Calculated properties

r2SCAN gives La8RuGa2 (space group C2/m) an intraband plasma frequency of 2.32 eV, a √⟨v_F²⟩ of 2.86 ×10⁵ m/s, a ρ0 × λ of 28.0 ×10⁻¹⁶ Ω m², a smallest principal plasma frequency of 2.09 eV, a highest plasma frequency ωp in any direction of 2.63 eV and a ρ0λ along the best axis of 22.7 ×10⁻¹⁶ Ω m².
r²SCAN+rVV10 predicts that Ba4BiBr3 (space group Cmmm) has an intraband plasma frequency of 3.07 eV, a √⟨v_F²⟩ of 5.30 ×10⁵ m/s, a ρ0 × λ of 29.1 ×10⁻¹⁶ Ω m², a smallest principal plasma frequency of 2.73 eV, a highest plasma frequency ωp in any direction of 3.42 eV and a ρ0λ along the best axis of 23.8 ×10⁻¹⁶ Ω m².
r2SCAN predicts that Zr3Cu4Sn4 (space group Immm) has an intraband plasma frequency of 3.10 eV, a √⟨v_F²⟩ of 3.72 ×10⁵ m/s, a ρ0 × λ of 20.9 ×10⁻¹⁶ Ω m², a smallest principal plasma frequency of 2.91 eV, a highest plasma frequency ωp in any direction of 3.41 eV and a ρ0λ along the best axis of 17.2 ×10⁻¹⁶ Ω m².
r²SCAN+rVV10 gives PdTe4 (space group Pmna) an intraband plasma frequency of 3.00 eV, a √⟨v_F²⟩ of 5.14 ×10⁵ m/s, a ρ0 × λ of 29.8 ×10⁻¹⁶ Ω m², a smallest principal plasma frequency of 2.36 eV, a highest plasma frequency ωp in any direction of 3.40 eV and a ρ0λ along the best axis of 24.3 ×10⁻¹⁶ Ω m².
r2SCAN predicts that Mg3IrPt2In3 (space group P-62m) has an intraband plasma frequency of 4.47 eV, a √⟨v_F²⟩ of 6.49 ×10⁵ m/s, a ρ0 × λ of 17.4 ×10⁻¹⁶ Ω m², a smallest principal plasma frequency of 3.95 eV, a highest plasma frequency ωp in any direction of 4.71 eV and a ρ0λ along the best axis of 17.0 ×10⁻¹⁶ Ω m².
r2SCAN gives Dy2Mn3Cu9P7 (space group P-6) an intraband plasma frequency of 0.76 eV, a √⟨v_F²⟩ of 2.24 ×10⁵ m/s, a ρ0 × λ of 207 ×10⁻¹⁶ Ω m², a smallest principal plasma frequency of 0.50 eV, a highest plasma frequency ωp in any direction of 1.10 eV and a ρ0λ along the best axis of 104 ×10⁻¹⁶ Ω m².
r2SCAN predicts that Sr2Ir4SbAs3 (space group P-4m2) has an intraband plasma frequency of 3.63 eV, a √⟨v_F²⟩ of 4.87 ×10⁵ m/s, a ρ0 × λ of 18.9 ×10⁻¹⁶ Ω m², a smallest principal plasma frequency of 2.10 eV, a highest plasma frequency ωp in any direction of 4.20 eV and a ρ0λ along the best axis of 14.3 ×10⁻¹⁶ Ω m².
r2SCAN predicts that Bi6SnO12 (space group R-3) has an intraband plasma frequency of 0.95 eV, a √⟨v_F²⟩ of 1.11 ×10⁵ m/s, a ρ0 × λ of 65.7 ×10⁻¹⁶ Ω m², a smallest principal plasma frequency of 0.80 eV, a highest plasma frequency ωp in any direction of 1.02 eV and a ρ0λ along the best axis of 59.4 ×10⁻¹⁶ Ω m².